DFT results

Within r2SCAN+rVV10, Cl2S3Tl8 (space group C2/m, #12) is found to have a unit cell volume of 794.8 Å³ and a number of atoms in the cell of 26.